BaAu3Cd2 (Pnma) by r²SCAN => formation energy per atom -0.52 eV per atom